Within r²SCAN, Ba2Pd3P (Pmm2) is found to have a volume of the conventional unit cell of 151.9 Å³ and a number of atoms in the cell of 6.
Within GGA-PBEsol, Fe2CoPb (F-43m) is found to have a volume of the conventional unit cell (16 atoms) of 216.4 Å³.
Within PET-OMAD-S (machine-learned potential), Pb3HgSnTe5 (R3m) is found to have a volume of the conventional unit cell (hexagonal axes) of 948.1 Å³ and a number of atoms in the cell of 30.
Ba3Pd2Bi2S (P63/mmc) was studied in r²SCAN, where its volume of the conventional unit cell (16 atoms) equals 517.0 Å³ and its volume per atom equals 32.31 Å³.